Calculated properties

crystal  symmetry  theory  remark  result
Ba2AsF7  P21/c, No. 14  r2SCAN+rVV10  -  magnetic moment per formula unit 0.00 μB
Ba3Se4I2  C2/c, No. 15  r2SCAN+rVV10  -  net magnetic moment 0.00 μB per formula unit
NiCo5  P-3m1, No. 164  r²SCAN  -  net moment 10.28 μB per formula unit
Ir4ErB4  P2/c, No. 13  PBE  4f moments left out  magnetic moment 0.00 μB per formula unit
Ho2Rh12As7  P-3  r²SCAN  4f moments left out  magnetic moment 0.00 μB/formula unit
ZrPuRb2Se4  P2/m, No. 10  r2SCAN+rVV10  -  magnetic moment 0.00 μB/formula unit
ZnCd3S4  P-4m2, No. 115  r²SCAN  -  net moment 0.00 μB per formula unit
MnFe3In3GaO12  P63/mmc  r2SCAN+U  the magnetic order is undecided  total spin moment 0.00 μB per formula unit
MnNiNaO4  P21/m, No. 11  r²SCAN  -  net magnetic moment per formula unit 2.00 μB
NaB2AsO6  Fdd2, No. 43  r²SCAN  -  total magnetic moment 0.00 μB/formula unit
ScHf2ZrC2N2  R-3m  r²SCAN  -  total spin moment 0.00 μB per formula unit
Pb2Zn2CaSr  P3m1, No. 156  r²SCAN  -  net magnetic moment per formula unit 0.00 μB
CdPtNb6  Pm-3, No. 200  r²SCAN  -  net moment 0.00 μB per formula unit
PtLaH  Cmcm, No. 63  r2SCAN+rVV10  -  net magnetic moment 0.00 μB per formula unit
A15 AuZr3  -  PBE  -  magnetic moment 0.00 μB per formula unit
Cu3Ni12V  P4/mmm, No. 123  r²SCAN  -  total magnetic moment 5.0 μB/formula unit